First-principles data

MnWZr in No. 74 / DFT-r2SCAN / second-order elastic constant C11 355 GPa / second-order elastic constant C12 100 GPa / second-order elastic constant C13 127 GPa / second-order elastic constant C22 292 GPa / second-order elastic constant C23 95.2 GPa / second-order elastic constant C33 253 GPa
CuInMnSe3 in No. 8 / r²SCAN+rVV10 / V_zz(Cu) 1.92 ×10²¹ V/m² / EFG asymmetry (Cu) 0.86 / absolute value of the nuclear quadrupole coupling constant of copper 10.2 MHz / Cu NQR frequency ν_NQR (highest line) 5.69 MHz / V_zz(Mn) 1.21 ×10²¹ V/m² / EFG asymmetry (Mn) 0.80
frolovite (calcium metaborate tetrahydrate) / r²SCAN+rVV10 (remark: without LO-TO splitting) / maximum zone-center phonon frequency (no LO-TO splitting) 3752 cm⁻¹
BaCa2O5Rh in No. 71 / DFT-HSE06 / calculated bandgap 1.6 eV
MoRuP in P-62m / rMS-RPBEl / mean atomic volume 13 Å³/atom
Ag2Au2Ba2GeSn3 in No. 5 / PET-OMat-S (machine-learned potential) / elastic-constant Debye temperature T_D 171.6 K
BiGdI2O2 in No. 99 / r²SCAN+rVV10 / mean atomic volume 24 Å³/atom
Ca3(PO4)2 in R-3m, interstitial H / DFT-HSE06 / transition level (+/-) above E_v 4.71 eV / transition level (+/-) below E_c 2.77 eV